First-principles data

* Y8Si5C (I-4, No. 82), biaxial ε_∥ = +2.4%, (001) plane: rMS-RPBEl calculated band gap E_g 0.00 eV